Within DFT-HSE06, GeHg6S4Te4 in F-43m is found to have a computed least direct gap of 0.43 eV.
RbCo(SO4)2 in P-1 was studied in r2SCAN+U, where its distance to the next valence band of its spin equals 0.01 eV.
Within r2SCAN+rVV10, aluminium monoselenide in P63mc is found to have an electron mass (in the ab plane) of 0.48 m_e and an electron mass (along c) of 0.66 m_e.
Within r2SCAN+rVV10 with HSE06 band edges, O on As's site in chalcopyrite MgSnAs2 in I-42d (in the growth that favours it most) is found to have a formation energy with Fermi level in mid gap of 2.78 eV.
Within DFT-r2SCAN, strontium cobalt silicide (SrCoSi2) in Cmcm is found to have a reflectance (450 nm) of 35 %, a reflectance (550 nm) of 37 %, a reflectance (633 nm) of 42 % and a reflectance (650 nm) of 44 %.
Ti3SeBr4Cl3 in P3 was studied in r2SCAN+U+rVV10, where its electrons per atom (filled shells, Cl 3p) equals 5.4 and its band centre from the valence band top (filled shells, Cl 3p) equals -3.63 eV.
Within HISS, Heusler HfCo2Sn in Fm-3m is found to have a lowest optical phonon at the zone centre (negative if imaginary) of 164.3 cm⁻¹.
Within DFT-r2SCAN, V5Fe6Ga intermetallic in Immm is found to have a states at the Fermi level per eV per atom of its element (V 3d) of 0.81, a states at the Fermi level per eV per atom of its element (Fe 3d) of 1.07, a states at the Fermi level per eV per atom of its element (Ga 4s) of 0.018 and a states at the Fermi level per eV per atom of its element (Ga 4p) of 0.21.
Within r2SCAN+U, scandium aluminum chromium oxide (ScAlCr2O6) in R3 is found to have a shear modulus of 117 GPa, a Young's modulus of 299 GPa, a Poisson ratio of 0.28, a density of 4.56 g/cm³, a hydrostatic bulk modulus of 226 GPa and a universal anisotropy index of 0.09.
hexagonal zinc(0001) grown on half-Heusler NdPdBi(110) was studied in r2SCAN+rVV10, where its shortest distance across equals 2.61 Å and its interface dipole equals 0.76 eV.
CoCu2O5Sb in P-1 was studied in r2SCAN+U+rVV10, where its largest atomic moment equals 2.51 μB, its magnetisation equals 0.00 T and its lead of parallel spins over the best other order equals -22 meV per magnetic atom.
tetragonal silver gallium disulfide was studied in PET-OMAD-S+D3(BJ) (machine-learned potential), where its formation energy equals -0.57 eV per atom. In the lab, it shows a formation enthalpy of -302.8 kJ/mol (298 K, EMF).
Within r2SCAN+rVV10, cesium potassium plutonium chloride (CsK2PuCl5) in Immm is found to have a site moments (Pu) of 5.27 μB.
β-silver vanadium trioxide in Cm was studied in DFT-r2SCAN (remark: signs depend on the cell's orientation), where its Pockels coefficient (r11) equals 0.14 pm/V, its Pockels coefficient (r13) equals -0.05 pm/V, its Pockels coefficient (r53) equals -0.04 pm/V and its Pockels coefficient (r23) equals -0.04 pm/V.
KTaSe2 in P63/mmc was studied in DFT-HSE06, where its formation energy equals -1.06 eV per atom.
Within r2SCAN+rVV10, Rb2USi4O12 in P-1 is found to have a density of 4.10 g/cm³, an energy above competing phases of -19 meV/atom and a cohesive energy of 6.24 eV/atom.
Cu2HgGeSe2S2 in C2 was studied in r2SCAN with spin–orbit coupling (remark: The undoped crystal's own electrons and holes change the coefficient by 10 μV/K or more up to 10¹⁹ per cm³ at 300 K, up to 10²⁰ at 600 K and up to 10²⁰ at 900 K, and the second set's often at heavier doping and lower temperature too. Those values, of which some even have their sign reversed, hang on the gap, and on giving electrons and holes the same relaxation time. r2SCAN usually makes a gap too narrow. HSE06 gives these bands a gap of 0.74 eV), where its undoped Seebeck coefficient with scattering by density of states (300 K) equals -77 μV/K, its undoped Seebeck coefficient with scattering by density of states (600 K) equals -45 μV/K and its undoped Seebeck coefficient with scattering by density of states (900 K) equals -34 μV/K.
amorphous Al46Pb23Ge16Zr15 oxide was studied in r2SCAN with HSE06's shift (remark: a learned potential made the glass), where its computed Tauc gap equals 4.155 eV and its refractive index at 633 nm equals 1.934.
Within DFT-HSE06, the (100) surface plane of strontium platinum arsenide (SrPtAs) in I41md (12.8 Å thick) is found to have a work function of 3.26 eV.
cubic indium antimonide (110) grown on orthorhombic potassium aurate (011) was studied in r2SCAN+rVV10, where its work of separation equals 0.53 J/m², its shortest distance across equals 2.40 Å and its interface dipole equals 1.07 eV.
Within r2SCAN with spin–orbit coupling, YbMgSn intermetallic in P-62m (remark: The undoped crystal's own electrons and holes change the coefficient by 10 μV/K or more up to 10²¹ per cm³ at 300 K, up to 10²¹ at 600 K and up to 10²¹ at 900 K, and the second set's often at heavier doping and lower temperature too. Those values, of which some even have their sign reversed, hang on the overlap, and on giving electrons and holes the same relaxation time. r2SCAN can close a real gap; The holes are so heavy that they may hop rather than move in bands, which the calculation assumes) is found to have a undoped conductivity over relaxation time (300 K) of 24 ×10¹⁸ per Ω m s, a undoped conductivity over relaxation time (600 K) of 67 ×10¹⁸ per Ω m s and a undoped conductivity over relaxation time (900 K) of 99 ×10¹⁸ per Ω m s.
tungsten(IV) chloride in C2/m was studied in vdW-DF-cx, where its computed band gap equals 0.19 eV.
PdPtSn intermetallic in P63/mmc was studied in DFT-r2SCAN, where its width of hyperbolic range equals 0.00 eV and its mean interband ε2 from 800 to 2500 nm equals 11.
Within r2SCAN and r2SCAN+rVV10, In4S3 in Pnnm is found to have a static dielectric constant of 24.9.
Ruddlesden-Popper Al2La2O7Sr was studied in DFT-r2SCAN, where its r2SCAN gap without the coupling equals 3.31 eV.
La3Au2 intermetallic in I4/mmm was studied in DFT-r2SCAN, where its states at the Fermi level equals 0.89 per eV per atom.
lanthanum rhodium copper silicide (La2Rh3CuSi4) in P-4m2 was studied in DFT-r2SCAN, where its states at the Fermi level per eV per atom of its element (La 5d) equals 0.82, its states at the Fermi level per eV per atom of its element (La 4f) equals 0.096, its states at the Fermi level per eV per atom of its element (Rh 4d) equals 0.65, its states at the Fermi level per eV per atom of its element (Cu 3d) equals 0.17 and its states at the Fermi level per eV per atom of its element (Si 3p) equals 0.52.
La2Rh3Ge in R-3m (-4.5% biaxial strain in the (0001) plane, other dimensions held) was studied in PET-OMat-S (machine-learned potential), where its energy relative to the unstrained cell equals 67.21 meV/atom and its mean in-plane stress, positive in tension equals -14.27 GPa.
Aluminum on the silicon site in As22Ba13Si6Sn8 in I-42m (8i site at (0.08, 0.08, 0.6), under the growth conditions most favorable for the defect) was studied in r2SCAN+rVV10 with HSE06 band edges, where its formation energy with Fermi level in mid gap equals 0.20 eV.
Ba3Se5Si in Pnma was studied in r2SCAN+rVV10, where its energy above hull equals 0.0 meV/atom, its cohesive energy equals 4.65 eV/atom and its density equals 5.10 g/cm³. In experiments on it, the density is 5.035 g/cm³ (orthorhombic, calculated from X-ray cell).
Within DFT-HSE06, C4H3BF2LiNO4 in Pnma is found to have a computed band gap of 5.69 eV.
Within DFT-HSE06, a substitutionally disordered alloy of ZrSe1.125S1.875 in P21/m is found to have a gaps to the conduction edge at other points (zone-boundary point k = (0.5, 0, 0)) of 1.79 eV and a gaps to the conduction edge at other points (zone-boundary point k = (0.5, 0, −0.5)) of 1.83 eV.